ordered VBr1.5Cl0.5 in #12 was studied in r²SCAN+U+rVV10, where its shortest V–Cl bond length equals 2.51 Å and its shortest V–Br bond length equals 2.63 Å.
BaRhSiN in #129 was studied in r²SCAN, where its stiffness coefficient c11 equals 161 GPa, its stiffness coefficient c12 equals 81.7 GPa, its stiffness coefficient c13 equals 79.6 GPa, its stiffness coefficient c33 equals 159 GPa, its stiffness coefficient c44 equals 40.7 GPa and its stiffness coefficient c66 equals 79.8 GPa.
Within G₀W₀@r²SCAN (with r²SCAN's spin-orbit coupling added), Nb3TeBr3Cl4 in #156 is found to have a theoretical minimum direct band gap (G0W0+SOC) of 1.66 eV and a smallest vertical gap minus band gap by single-shot GW including spin-orbit effects of 0.00 eV.
rock-salt europium(II) sulfide in #225 was studied in r²SCAN, where its magnetization M equals 3.5 μ_B/atom. In experiments on it, the saturation moment per atom is 3.4 μB (extrapolated to 0 K).
BaScPd2Ga2 in P-3m1 was studied in r²SCAN, where its real permittivity ε′ at 633 nm equals -0.91 and its imaginary part of the relative permittivity at 633 nm equals 12.
Within PBEsol+DMFT, Co3Pt5 in #25 (using the Co3Ni5 cell parameters) is found to have a largest paramagnetic-state d-shell local moment at long times of 0.653 μ_B, a max. d-shell μ_inst of 1.543 μ_B and a quasiparticle mass enhancement of 1.591.
Within r²SCAN with spin–orbit coupling, FeRuP4 in #10 (remark: The undoped crystal's own electrons and holes change the coefficient by 10 μV/K or more up to 10¹⁹ per cm³ at 600 K and up to 10²⁰ at 900 K, and the second set's often at heavier doping and lower temperature too. Those values hang on the gap, and on giving electrons and holes the same relaxation time. r2SCAN usually makes a gap too narrow. HSE06 gives these bands a gap of 1.11 eV) is found to have a Seebeck coeff. (intrinsic, 3rd most conductive direction, 300 K) of 228 uV/K, a Seebeck coeff. (intrinsic, 3rd most conductive direction, 600 K) of 98 uV/K and a Seebeck coeff. (intrinsic, 3rd most conductive direction, 900 K) of 33 uV/K.
PbZnBP2O9 in #2 was studied in r²SCAN, where its electron effective mass along a direction 7° from [100] equals 11 mₑ, its electron effective mass at 4° from the normal to the ab plane equals 33 mₑ and its electron effective mass at 7° from the b axis equals 44 mₑ.
A Fe_Ru center (next to 6 Sc and 2 Sn) in Sc2Ru3Sn in #164 (1 out of 18) was studied in r²SCAN, where its DOS within ~0.4 eV of EF equals 0.634 states/eV per atom, its spin polarization near the Fermi level equals -2.45 %, its total magnetic moment per cell equals 2.417 μ_B and its largest on-site spin moment equals 2.836 μ_B.
Within r²SCAN, a chemically disordered alloy of (SrxCa1−x)2SiO4 (x = 0.75) in #14 is found to have an energy of mixing of 9.5 meV atom⁻¹, a regular solution parameter Ω of 0.178 eV per shared site, a crystallographic density Dx of 4.26 g/cc and a relative volume of mixing ΔV_mix/V_Vegard of 0.3 %.
amorphous Si0.657N0.343:H (33 at.% H, mass density 2.417 g cm⁻³) was studied in r²SCAN+rVV10 (remark: a learned potential made the glass; this method failed its lab check; its conductivities tend to be low), where its Allen–Feldman thermal conductivity κAF at T = 600 K equals 0.915 W/m·K.
Within r²SCAN, Ni5Rh2Ir in #139 (remark: metallic, and in good metals electrons carry most of the heat) is found to have a Pugh's ductility index (B/G) of 2.14, a longitudinal elastic wave velocity (vl) of 5.62 km/s, a transverse elastic wave velocity vt of 3.02 km/s, a mean sound speed of 3.37 km/s, a θ_Debye of 437 K and a theoretical minimum κL of 1.2 W/m·K.